Y4Mg7Ge6 (C2/m)
functional: r2SCAN
plasma frequency: 2.15 eV
root mean square (RMS) electron velocity on the Fermi surface: 3.52 ×10⁵ m/s
ρ·λ: 41.7 ×10⁻¹⁶ Ω m²
smallest intraband plasma frequency: 1.51 eV
max. plasma freq.: 2.77 eV
figure of merit ρλ along the optimal transport axis: 27.4 ×10⁻¹⁶ Ω m²

Pt-V-Ga compound Pt₂VGa (P4/mmm, No. 123)
functional: r2SCAN
plasma frequency: 3.18 eV
root mean square (RMS) electron velocity on the Fermi surface: 3.99 ×10⁵ m/s
ρ·λ: 22.4 ×10⁻¹⁶ Ω m²
smallest intraband plasma frequency: 2.39 eV
max. plasma freq.: 4.34 eV
figure of merit ρλ along the optimal transport axis: 14.0 ×10⁻¹⁶ Ω m²

Ca₂Pd₄BiSb₃ (calcium palladium bismuth antimonide) (P4̄m2, No. 115)
functional: r2SCAN
plasma frequency: 4.01 eV
root mean square (RMS) electron velocity on the Fermi surface: 6.30 ×10⁵ m/s
ρ·λ: 19.9 ×10⁻¹⁶ Ω m²
smallest intraband plasma frequency: 3.67 eV
max. plasma freq.: 4.18 eV
figure of merit ρλ along the optimal transport axis: 18.1 ×10⁻¹⁶ Ω m²

Ti₆RhTe₂ (titanium rhodium telluride) (P6̄2m, No. 189)
functional: r2SCAN
plasma frequency: 2.81 eV
root mean square (RMS) electron velocity on the Fermi surface: 2.59 ×10⁵ m/s
ρ·λ: 17.2 ×10⁻¹⁶ Ω m²
smallest intraband plasma frequency: 1.63 eV
max. plasma freq.: 4.28 eV
figure of merit ρλ along the optimal transport axis: 7.53 ×10⁻¹⁶ Ω m²